Formula	Space group	Method	Result
Ti2RuO	Cmcm, #63	r²SCAN	formation energy -1.66 eV/atom
Rb2MnTe2	Ibam, #72	r2SCAN+rVV10	highest mode slope 8.4 cm-1/GPa; highest mode Gruneisen parameter 0.84; least Gruneisen parameter of modes from 50 cm-1 -0.2; bulk modulus 19 GPa